Simulation summary

SevenNet-0 (machine-learned potential) predicts that CdCuOS (P4/nmm) has a cell volume V (Z = 2) of 127.0 Å³.
PET-OMat-S (machine-learned potential) gives ZrPt<sub>7</sub>Si<sub>5</sub>Ge<sub>3</sub> (Pm) a unit cell volume of 263.3 Å³, a number of atoms in the cell of 16 and a volume per atom of 16.45 Å³.
DFT-HSE06 predicts that CrTc<sub>2</sub>O<sub>2</sub>F<sub>7</sub> (C2/c) has a volume of the conventional unit cell (48 atoms) of 638.4 Å³ and a volume per atom of 13.30 Å³.
DFT-PBEsol gives TaRu<sub>4</sub>Al<sub>3</sub> (Cmmm) a unit cell volume of 440.7 Å³ and a number of formula units Z of 4.
DFT (LDA) predicts that Ti<sub>3</sub>VN<sub>4</sub> (Pm-3m) (remark: doubtful) has a unit-cell volume (Z = 1) of 71.10 Å³.
r2SCAN+rVV10 predicts that TlAgMgCl6 (P-31c) has a unit cell volume (Z = 2) of 430.9 Å³.
DFT-r2SCAN gives VCoNiSi3 (R3m) a unit cell volume (hexagonal axes, Z = 6) of 466.0 Å³.
DFT-PBEsol predicts that Sr<sub>2</sub>ZrRuO<sub>6</sub> (I4/m) has a conventional cell volume (20 atoms) of 256.5 Å³ and a volume per atom of 12.82 Å³.
DFT-r2SCAN gives Ga<sub>4</sub>NP<sub>3</sub> (P3m1) a unit cell volume of 143.7 Å³ and a number of atoms in the cell of 8.
PET-OMAD-S (machine-learned potential) gives Ca2Zn4AlGa3 (C222) a unit cell volume of 367.9 Å³ and a number of formula units Z of 2.
DFT-r2SCAN predicts that Ge<sub>3</sub>MoN<sub>3</sub> (P2<sub>1</sub>/c) has a unit cell volume of 375.2 Å³ and a number of formula units Z of 4.
SevenNet-l3i5 (machine-learned potential) predicts that LiYHfZrO6 (I-4) has a conventional cell volume (Z = 2) of 263.3 Å³.